First-principles data

Zr3HfS8 [Pmmm] | DFT (PBE) | volume of the unit cell 244.3 Å³ | number of atoms in the cell 12
Al2PtIr [P4/mmm] | DFT (r2SCAN) | volume of the conventional unit cell 55.68 Å³ | number of atoms in the cell 4 | volume per atom 13.92 Å³
ZrTc2Sn [Fm-3m] | DFT (r2SCAN) | unit cell volume (16 atoms) 276.8 Å³
RbAuBr3 [C2/m] | r2SCAN+rVV10 | cell volume (20 atoms) 648.4 Å³
tetragonal WSrO4 | DFT (PBEsol) | volume of the unit cell 345.8 Å³ | number of atoms in the cell 24
Bi3Sb5Te2Se7S3 [P21/m] | r2SCAN+rVV10 | volume of the conventional unit cell 1187 Å³ | number of formula units Z 2
CdLiRbF6 [P312] | HISS | volume of the unit cell 154.0 Å³ | number of atoms in the cell 9 | volume per atom 17.11 Å³
ZrNbN2 [P4/mmm] | PET-OMAD-S (machine-learned potential) | unit cell volume 44.52 Å³ | number of formula units Z 1 | volume per atom 11.13 Å³